## Cu4Si (space group I4/m), +2.25% uniaxial strain along [001], other dimensions held
DFT (PBEsol) results
lowest zone-center optical phonon frequency (negative if imaginary): 126.8 1/cm

## HfPtSSe3 (space group P3m1)
HSE06+D3 results
lowest zone-center optical phonon frequency (negative if imaginary): 19.02 1/cm

## InGaSb2 (space group R-3m)
SevenNet-l3i5 (machine-learned potential) results
lowest zone-center optical phonon frequency (negative if imaginary): 31.58 1/cm

## Sc3LiAl2 (space group P4/mmm)
HSE06 hybrid DFT results
lowest zone-center optical phonon frequency (negative if imaginary): 117.9 1/cm

## 3R-GaSe, +1% uniaxial strain along [1-100]
SevenNet-l3i5+D3(BJ) (machine-learned potential) results
lowest zone-center optical phonon frequency (negative if imaginary): 46.00 1/cm

## BaSi2 (space group P6/mmm), -1% biaxial strain in the (11-20) plane
r2SCAN meta-GGA results
lowest zone-center optical phonon frequency (negative if imaginary): -72.43 1/cm

## La2NiAg (space group R3m)
PET-OMat-S (machine-learned potential) results
lowest zone-center optical phonon frequency (negative if imaginary): 64.76 1/cm

## MgZn2S2Se (space group Imm2)
PET-OMat-S (machine-learned potential) results
lowest zone-center optical phonon frequency (negative if imaginary): 71.19 1/cm
directionally averaged lattice thermal conductivity κL at 300 K: 12.09 W/(m K)
mean κ_lat of the monoisotopic crystal at T = 300 K: 12.57 W/(m K)